1. Mg<sub>6</sub>CuIn<sub>2</sub> (P-62m, #189): r2SCAN absorption of a small sphere in water (400 to 700 nm) 8.0 μm²/μm³, absorption of a small sphere in water (700 to 1350 nm) 2.2 μm²/μm³